Simulation summary

Compound & Symmetry & Functional & Result \\
\hline
Ag1 In1 O8 Se2 & C2/m & r²SCANh & cell volume V 349.4 Å³; number of atoms in the cell 24; volume per atom 14.56 Å³ \\
Hf1 N2 Ti1 & P$\bar{3}$m1 & SevenNet-0 (machine-learned potential) & volume of the conventional unit cell 85.66 Å³; number of formula units Z 2 \\
Al1 Au4 Pd5 & Cmmm & PBEsol & conventional cell volume 307.8 Å³; number of atoms in the cell 20 \\
RbRhTe2 & R-3m & r²SCAN & volume of the conventional unit cell (hexagonal axes, Z = 3) 354.2 Å³ \\
ordered Sc$_2$In$_{0.5}$Al$_{0.5}$ & P$\bar{6}$m2 & SOGGA11 & cell volume (6 atoms) 142.1 Å³ \\
Sr3Sm2Si3O12 & Ia-3d & r²SCAN & cell volume 2186 Å³; number of atoms in the cell 160 \\
In2 Mg1 Se4 & I$\bar{4}$ & r²SCAN+D3(BJ) & unit-cell volume (Z = 2) 393.5 Å³; volume per atom 28.11 Å³ \\
Hg2 Sn1 Te4 Zn1 & P3m1 & PBEsol & unit cell volume 278.2 Å³; number of formula units Z 1; volume per atom 34.78 Å³ \\
H1 N2 P1 & P2$_1$2$_1$2$_1$ & r²SCAN & unit cell volume 154.9 Å³; number of formula units Z 4 \\
Ru3Al5 & C2/m & optPBE-vdW & unit-cell volume 227.2 Å³; number of atoms in the cell 16; volume per atom 14.20 Å³ \\
antifluorite Li$_2$Te & Fm$\bar{3}$m & PBE0 & cell volume 273.0 Å³; number of atoms in the cell 12 \\
Pt3Au2 & R-3m & r²SCAN & conventional cell volume (hexagonal axes) 241.5 Å³; number of formula units Z 3 \\